Calculated properties

- Pb3Pt7Se12 (Cm): HSE06 with spin-orbit coupling band gap with spin-orbit coupling in HSE06 1.05 eV, spin splitting at the valence edge in HSE06 36 meV, spin splitting at the conduction edge in HSE06 13 meV, linear coefficient of the conduction edge's spin splitting in HSE06 0.31 eV Å, share of Rashba's pattern in the conduction edge's spins in HSE06 100 %, share of the conduction edge's spins on one axis in HSE06 53 %